When strontium zinc nitride (SrZn$_2$N$_2$) [P$\bar{3}$m1] is calculated with AMSET without the carriers' screening of phonons (r²SCAN's bands fitted to HSE06's, with spin-orbit coupling), the polar optical phonon (POP) fraction of intrinsic electron scattering at 900 K is 99 %, the best-to-worst-axis S²σ ratio at 900 K from AMSET, at the electron concentration that maximizes the best-axis S²σ is 1.0, the (S²σ)_max along the best-performing axis (n-type, T = 900 K, AMSET) is 4.1 μW/(cm K²), the σ (AMSET, n$_e$ = 10¹⁹ cm⁻³, T = 900 K) is 80 S/cm and the electron mobility at n = 10¹⁹ cm⁻³ and 900 K (AMSET) is 50 cm²/(V s).